Computed values

At the GGA-PBE level, rutile niobium dioxide shows a unit cell volume of 71.78 Å³ and a number of formula units Z of 2.